When monazite CePO4 is calculated with r2SCANh, the E_f is -3.33 eV per atom. In the lab, it shows a formation enthalpy of -464.6 kcal/mol, or -3.358 eV/atom (monazite).

When Mg2Pt3CuSi4 [P-4m2, tetragonal] is calculated with r2SCAN meta-GGA, the E_f is -0.53 eV per atom.

We ran r2SCAN meta-GGA on Ti2Pt3Zn2 [R-3m, rhombohedral] and found that its E_f is -0.77 eV per atom.

When SrIrPdSi2 [I-4m2, tetragonal] is calculated with r2SCAN meta-GGA, the E_f is -0.81 eV per atom.

When Zn2SiO4 [R-3] is calculated with MS2, the E_f is -2.04 eV per atom. Experiment gives it a formation enthalpy of -1636.7 kJ/mol (298 K).

When MoCo5Si4 [P4/mmm, tetragonal] is calculated with MACE-MPA-0 (machine-learned potential), the E_f is -0.41 eV per atom.

We ran SCAN+rVV10 on PbLa2SnO6 [R3] and found that its E_f is -2.68 eV per atom.

When Cd4Zn2STe5 [P3m1, trigonal] is calculated with DFT-LDA, the E_f is -0.38 eV per atom.

When CeAgTeSe [R-3m] is calculated with r2SCAN+rVV10, the E_f is -1.27 eV per atom.

When ScBiO3 [C2/m] is calculated with HSE06 hybrid DFT, the E_f is -2.39 eV per atom.

When LiSeO3F [C2/m] is calculated with r2SCAN meta-GGA (remark: doubtful: it includes the strain energy of another functional's geometry), the E_f is -1.39 eV per atom.

We ran r2SCAN meta-GGA on CaMgBi [I4/mmm] and found that its E_f is -0.72 eV per atom.